DFT results

formula & symmetry & method & result \\
\hline
sodalite-type zinc oxide & - & r2SCAN+D3(BJ)-ATM & unit cell volume (12 atoms) 172.8 Å³ \\
Ac2SeSTe & P3m1 & MACE-MPA-0+D3(BJ) (machine-learned potential) & unit cell volume (Z = 1) 162.5 Å³; volume per atom 32.50 Å³ \\
ZrO$_2$ (zirconia) & #137 & r2SCAN meta-GGA & unit cell volume (6 atoms) 67.80 Å³ \\
Ba6Au5Sb & Immm & r2SCAN meta-GGA & unit cell volume (Z = 2) 792.0 Å³ \\
HfTiN2 & P-6m2 & PET-OMAD-S (machine-learned potential) & unit cell volume 41.37 Å³; number of formula units Z 1; volume per atom 10.34 Å³ \\
MgCuP & P4/nmm & r2SCAN meta-GGA & unit cell volume 89.48 Å³; number of atoms in the cell 6 \\
NaPd7CdTlB2 & Pmma & r2SCAN meta-GGA & unit cell volume (24 atoms) 367.7 Å³; volume per atom 15.32 Å³ \\
beryllium lead mercury selenide (BePbHgSe$_3$) & #8 & MACE-MPA-0 (machine-learned potential) & unit cell volume (12 atoms) 335.4 Å³ \\
intermetallic Li$_4$Au$_2$InSn & #115 & r2SCAN meta-GGA & unit cell volume 136.0 Å³; number of atoms in the cell 8 \\
RhCo2CuAl2 & P-4m2 & PET-OMat-S (machine-learned potential) & unit cell volume (Z = 2) 184.9 Å³; volume per atom 15.41 Å³ \\
In$_2$Al$_2$PAs$_3$ & #8 & PET-OMat-S+D3(BJ) (machine-learned potential) & unit cell volume 395.0 Å³; number of atoms in the cell 16; volume per atom 24.69 Å³ \\
PdCuAu6 & I4/mmm & EAM (force field) & unit cell volume 257.2 Å³; number of formula units Z 2; volume per atom 16.07 Å³ \\
tetragonal sodium thiophosphate & - & r2SCAN+rVV10 & unit cell volume 332.8 Å³; number of atoms in the cell 16 \\
intermetallic W$_2$Ga$_5$ & #127 & r2SCAN meta-GGA & unit cell volume 222.9 Å³; number of formula units Z 2 \\
Ti(SO$_4$)$_2$·2H$_2$O & #14 & r2SCAN+rVV10 & unit cell volume (Z = 2) 351.2 Å³ \\
zinc cadmium oxide (ZnCd$_3$O$_4$) & #221 & DFT (PBEsol) & unit cell volume 97.86 Å³; number of formula units Z 1; volume per atom 12.23 Å³ \\
intermetallic ZrScAg$_6$ & #187 & MACE-MPA-0 (machine-learned potential) & unit cell volume (Z = 1) 150.6 Å³ \\
ordered Al$_{0.5}$Ga$_{0.5}$Sb & #115 & PET-OMAD-S (machine-learned potential) & unit cell volume 115.3 Å³; number of atoms in the cell 4; volume per atom 28.83 Å³ \\
Si$_6$CSn$_3$Ge$_2$ & #5 & r2SCAN meta-GGA & unit cell volume (Z = 2) 519.6 Å³ \\
thallium neptunium tin chloride (TlNpSn$_2$Cl$_8$) & #2 & r2SCAN+rVV10 & unit cell volume 367.2 Å³; number of atoms in the cell 12 \\
ordered Ga$_{1.5}$In$_{0.5}$S$_3$ & #146 & SCAN+rVV10 & unit cell volume (hexagonal axes, 30 atoms) 568.1 Å³ \\
ordered In$_{0.125}$Ga$_{0.875}$P & #156 & PET-OMat-S (machine-learned potential) & unit cell volume 344.9 Å³; number of atoms in the cell 16; volume per atom 21.56 Å³ \\
Au$_2$GeP$_2$ & #63 & r2SCAN meta-GGA & unit cell volume (20 atoms) 397.5 Å³; volume per atom 19.88 Å³ \\
K3NaPd2As4 & Pmmn & r2SCAN+rVV10 & unit cell volume 514.2 Å³; number of formula units Z 2 \\
intermetallic TiAgCu$_4$ & #216 & DFT-LDA & unit cell volume (Z = 4) 299.3 Å³ \\
intermetallic ScIrCo$_4$ & #216 & SevenNet-l3i5 (machine-learned potential) & unit cell volume (Z = 4) 312.5 Å³ \\
SiGe & P21/m & DFT-LDA & unit cell volume 164.9 Å³; number of atoms in the cell 8 \\
Ca2Cu4SiGe & P-3m1 & r2SCAN meta-GGA & unit cell volume 144.6 Å³; number of formula units Z 1; volume per atom 18.07 Å³ \\
Cd$_8$S$_6$TeSe & #6 & r2SCAN meta-GGA & unit cell volume 431.4 Å³; number of formula units Z 1; volume per atom 26.96 Å³ \\
Cu2ZnB2S5 & C2 & HSE06 hybrid DFT & unit cell volume (Z = 2) 304.6 Å³ \\
TlCrIrO6 & P312 & r2SCAN meta-GGA & unit cell volume 106.3 Å³; number of formula units Z 1 \\
potassium cobalt phosphide (K$_2$CoP$_2$) & #63 & DFT (PBE) & unit cell volume (Z = 4) 499.0 Å³; volume per atom 24.95 Å³ \\